Calculated properties

Q: What does r²SCAN give for TaMoN2 (space group C2/m)?
A: The density is 10.86 g/cm³, the energy above competing phases is 84 meV/atom, the cohesive energy is 6.66 eV/atom and the states at Fermi level is 0.30 per eV per atom.

Task: estimate the r2SCAN+U result for rhombohedral barium cobalt fluoride (BaCoF₆) (space group R-3m).
Answer: density 4.75 g/cm³ and energy above competing phases -88 meV/atom

Q: What does r2SCAN+rVV10 give for triclinic zirconium niobium molybdenum sulfide (ZrNbMoS₅) (space group P1)?
A: The density is 4.87 g/cm³ and the cohesive energy is 5.63 eV/atom.

Q: What does r2SCAN+rVV10 give for BiTeS (space group C2/m)?
A: The density is 6.71 g/cm³, the energy above competing phases is 53 meV/atom, the cohesive energy is 2.99 eV/atom and the states at Fermi level is 0.05 per eV per atom.

Q: What does r²SCAN give for Sr3CaPt (space group Cm)?
A: The density is 4.13 g/cm³, the energy above competing phases is 55 meV/atom, the cohesive energy is 3.07 eV/atom and the states at Fermi level is 0.57 per eV per atom.

Q: What does r2SCAN+rVV10 give for Sc5Se7 (space group P-1)?
A: The density is 4.67 g/cm³, the energy above competing phases is 11 meV/atom, the cohesive energy is 5.30 eV/atom and the states at Fermi level is 0.27 per eV per atom.

Task: estimate the r²SCAN result for HoRhGe (space group Pnma).
Answer: density 10.26 g/cm³, energy above competing phases -31 meV/atom and states at Fermi level 0.39 per eV per atom

Q: What does r²SCAN give for VMnGa8 (space group Pm-3m)?
A: The density is 6.14 g/cm³, the energy above competing phases is 12 meV/atom, the cohesive energy is 3.23 eV/atom and the states at Fermi level is 0.11 per eV per atom.

Task: estimate the r2SCAN+rVV10 result for tetragonal intermetallic LaPt₂Ga₄ (space group I4/mmm).
Answer: density 9.40 g/cm³, energy above competing phases 197 meV/atom, cohesive energy 4.78 eV/atom and states at Fermi level 0.39 per eV per atom

Q: What does r2SCAN+U+rVV10 give for orthorhombic ClI₂Ti (space group Amm2) (remark: elastically unstable)?
A: The density is 4.11 g/cm³.

Task: estimate the r²SCAN result for tetragonal intermetallic WAg₂Cu (space group P4/mmm).
Answer: density 12.56 g/cm³, mean distance to the nearest neighbour 2.717 Å, lattice constant a 2.717 Å, lattice constant c 8.296 Å and mean distance from the Ag site to its 12 nearest neighbours 2.792 Å

Task: estimate the r2SCAN+rVV10 result for amorphous Si55Al45 oxide (remark: a learned potential made the glass).
Answer: density 2.57 g/cm³

Task: estimate the r2SCAN+rVV10 result for amorphous Si67P20Zr13 oxide (remark: a learned potential made the glass).
Answer: density 2.65 g/cm³

Task: estimate the r2SCAN+rVV10 result for HfO₀.₈₃₉N₀.₇₇₄ glass (remark: a learned potential made the glass).
Answer: density 10.1 g/cm³

Task: estimate the r2SCAN+U result for orthorhombic strontium manganese ruthenium oxide (Sr₆Mn₃RuO₁₄) (space group Amm2).
Answer: density 5.60 g/cm³

Task: estimate the r²SCAN result for orthorhombic tungsten vanadium boride (W₂VB₄) (space group Immm).
Answer: density 11.81 g/cm³, mean distance to the nearest neighbour 1.989 Å, lattice constant a 3.045 Å, lattice constant b 3.111 Å, lattice constant c 13.71 Å and mean distance from the W site to its 7 nearest neighbours 2.329 Å

Q: What does GGA-PBEsol give for NdAgIn3 (space group I4mm)?
A: The density is 8.024 g/cm³, the mean distance to the nearest neighbour is 2.833 Å, the lattice constant a is 4.499 Å, the lattice constant c is 12.20 Å and the mean distance from the Ag site to its 5 nearest neighbours is 2.731 Å.

Task: estimate the r2SCAN+rVV10 result for tetragonal intermetallic SrAu₂Bi₂ (space group I4/mmm).
Answer: density 10.8 g/cm³

Q: What does r²SCAN give for trigonal gallium aluminum sulfide (GaAlS₃) (space group P31c)?
A: The density is 3.07 g/cm³, the energy above competing phases is 19 meV/atom and the cohesive energy is 4.08 eV/atom.

Q: What does r2SCAN+rVV10 give for tetragonal silver indium tin selenide (AgInSnSe₄) (space group I-4)?
A: The density is 5.49 g/cm³, the energy above competing phases is 16 meV/atom and the cohesive energy is 3.33 eV/atom.

Task: estimate the r²SCAN result for tetragonal intermetallic LaGa₂Al₂ (space group I4/mmm).
Answer: density 5.44 g/cm³, energy above competing phases -17 meV/atom, cohesive energy 3.91 eV/atom and states at Fermi level 0.45 per eV per atom

Task: estimate the GGA-PBEsol result for hexagonal chromium molybdenum boride (CrMoB₄) (space group P6/mmm).
Answer: density 6.576 g/cm³, mean distance to the nearest neighbour 1.925 Å, lattice constant a 2.996 Å, lattice constant c 12.42 Å and mean distance from the Mo site to its 12 nearest neighbours 2.387 Å

Q: What does GGA-PBEsol give for tetragonal intermetallic Mo₂CuAl₂Ga (space group I4/mmm)?
A: The density is 7.160 g/cm³, the mean distance to the nearest neighbour is 2.624 Å, the lattice constant a is 4.656 Å, the lattice constant c is 16.23 Å and the mean distance from the Mo site to its 14 nearest neighbours is 2.859 Å.

Task: estimate the r²SCAN result for orthorhombic copper mercury aluminum telluride (CuHg₂AlTe₄) (space group Pmn2₁).
Answer: density 6.67 g/cm³, energy above competing phases 9 meV/atom and cohesive energy 2.49 eV/atom